PET-MAD-S 1.6+D3(BJ) (machine-learned potential) run on KrF₃ (space group P2₁/c), at 1.5 GPa finished: lowest optical phonon at the zone centre (negative if imaginary) = 32.53 cm⁻¹
r2SCAN+D3(BJ) run on CuAlCOCl4 (space group P-1), -0.5% uniaxial strain along [100] finished: lowest optical phonon at the zone centre (negative if imaginary) = 34.89 cm⁻¹
PET-OMAD-S (machine-learned potential) run on Cs3KSe2 (space group P-4m2) finished: lowest optical phonon at the zone centre (negative if imaginary) = 42.92 cm⁻¹
SevenNet-l3i5 (machine-learned potential) run on Au₂BaSiTe₃Se (space group Cm), on the lattice of BaAg2SiTe3Se finished: lowest optical phonon at the zone centre (negative if imaginary) = -27.05 cm⁻¹
r2SCAN+D4 run on AlZnBO₄ (space group I4̄), -0.8% biaxial strain in the (001) plane finished: lowest optical phonon at the zone centre (negative if imaginary) = 189.1 cm⁻¹, mean electronic relative permittivity = 2.964, long-wavelength refractive index (mean over directions) = 1.722, birefringence (extraordinary less ordinary index) = -0.002
GGA-PBEsol run on BiInO₄ (space group Cmmm) finished: lowest optical phonon at the zone centre (negative if imaginary) = 56.33 cm⁻¹
GGA-PBEsol run on ZnCuIr₂ (space group P4mm), -1.5% uniaxial strain along [100] finished: lowest optical phonon at the zone centre (negative if imaginary) = 107.2 cm⁻¹
r2SCAN+D3(BJ) run on SnCdF₆ (space group P312) finished: lowest optical phonon at the zone centre (negative if imaginary) = 79.54 cm⁻¹, mean electronic relative permittivity = 2.258, long-wavelength refractive index (mean over directions) = 1.503, birefringence (extraordinary less ordinary index) = 0.026
Stillinger-Weber (force field) run on HgZn3SeTe3 (space group Pmm2) finished: lowest optical phonon at the zone centre (negative if imaginary) = 46.54 cm⁻¹
r2SCAN+D3(BJ) run on PtSnHfSe₆ (space group R3), +2.4% biaxial strain in the (0001) plane, other dimensions held finished: lowest optical phonon at the zone centre (negative if imaginary) = 38.09 cm⁻¹
r²SCAN run on SiSn (space group P63mc), -1.5% biaxial strain in the (0001) plane finished: lowest optical phonon at the zone centre (negative if imaginary) = 37.29 cm⁻¹
r²SCAN run on L21 AlCo₂Cr finished: lowest optical phonon at the zone centre (negative if imaginary) = 251.1 cm⁻¹